According to r²SCAN+rVV10, LiHfI4 in P-1 (remark: the crystal is unstable) has a ΔE for release of solid I of 1.17 eV per I atom.